Simulation summary

CaPd6Sb (space group P4/mmm) was studied in r2SCAN meta-GGA, where its energy width ΔE of the hyperbolic window equals 0.00 eV and its average interband ε₂ between 800 and 2500 nm equals 35. Within r2SCAN meta-GGA, Zr6GeTe2 (space group P-62m) is found to have an energy width ΔE of the hyperbolic window of 0.00 eV and an average interband ε₂ between 800 and 2500 nm of 36. Within r2SCAN meta-GGA, SrMg4Ga4 (space group P4_2/nmc) is found to have an energy width ΔE of the hyperbolic window of 0.00 eV and an average interband ε₂ between 800 and 2500 nm of 43. Within r2SCAN meta-GGA, ordered ScGa4.5Al0.5 (space group P4/mmm) is found to have an energy width ΔE of the hyperbolic window of 0.00 eV and an average interband ε₂ between 800 and 2500 nm of 87. BaGaAs (space group C2/m) was studied in r2SCAN+rVV10, where its energy width ΔE of the hyperbolic window equals 0.05 eV and its average interband ε₂ between 800 and 2500 nm equals 6.7. Pt2CuGa3 (space group R-3c) was studied in r2SCAN meta-GGA, where its energy width ΔE of the hyperbolic window equals 0.00 eV and its average interband ε₂ between 800 and 2500 nm equals 31. Within r2SCAN meta-GGA, V3C2P (space group P63/mmc) is found to have an energy width ΔE of the hyperbolic window of 0.00 eV and an average interband ε₂ between 800 and 2500 nm of 34. Within r2SCAN meta-GGA, Y4NiAl (space group P2_1/m) is found to have an energy width ΔE of the hyperbolic window of 0.00 eV and an average interband ε₂ between 800 and 2500 nm of 37. Within r2SCAN meta-GGA, Sr2IrGe (space group Amm2) is found to have an energy width ΔE of the hyperbolic window of 0.43 eV and an average interband ε₂ between 800 and 2500 nm of 16. Mg2ZnAl2 (space group P4/mbm) was studied in r2SCAN meta-GGA, where its energy width ΔE of the hyperbolic window equals 0.00 eV and its average interband ε₂ between 800 and 2500 nm equals 47. Within r2SCAN meta-GGA, Sc2Ni3Ge4 (space group Cmce) is found to have an energy width ΔE of the hyperbolic window of 0.00 eV and an average interband ε₂ between 800 and 2500 nm of 38. Within r2SCAN meta-GGA, LaAg4Zn2 (space group I4/mmm) is found to have an energy width ΔE of the hyperbolic window of 0.00 eV and an average interband ε₂ between 800 and 2500 nm of 36.